Computed values

Formula & Space group & Functional & Result \\
\hline
Ni₆Mn₃Mg₄Sb₇ & R3 & r²SCAN & volume of the conventional unit cell (hexagonal axes, Z = 3) 1117 Å³ \\
Cr₂TlTe₄ & R-3m & r²SCAN+rVV10 & volume of the conventional unit cell (hexagonal axes, 21 atoms) 569.7 Å³ \\
SnHf₃S₈ & P-4m2 & SevenNet-l3i5 (machine-learned potential) & volume of the conventional unit cell (Z = 1) 252.4 Å³ \\
Sn3SiS6 & R3 & rev-vdW-DF2 & volume of the conventional unit cell (hexagonal axes, 30 atoms) 703.0 Å³ \\
PtBaGe₂Sb & I4mm & r²SCAN & volume of the conventional unit cell 236.9 Å³; number of atoms in the cell 10 \\
Zn₂Cd₂STe₃ & Pmm2 & GGA-PBEsol & volume of the conventional unit cell 227.5 Å³; number of formula units Z 1; volume per atom 28.44 Å³ \\
Al₅PAsSb₃ & R3m & AM05 & volume of the conventional unit cell (hexagonal axes) 787.2 Å³; number of formula units Z 3 \\
tin carbide (SnC) & R3m & optB88-vdW & volume of the conventional unit cell (hexagonal axes, Z = 6) 221.2 Å³ \\
BaMg2P2 & P-3m1 & PBE+D3(BJ) & volume of the conventional unit cell 123.9 Å³; number of formula units Z 1 \\
MnSO4 & Pmn21 & HSE & volume of the conventional unit cell (12 atoms) 140.8 Å³ \\
Ba2YTaO6 & I4/m & GGA-PBEsol & volume of the conventional unit cell 296.0 Å³; number of formula units Z 2 \\
MoW₂NbSi₈ & Cmmm & SCAN & volume of the conventional unit cell 326.2 Å³; number of atoms in the cell 24 \\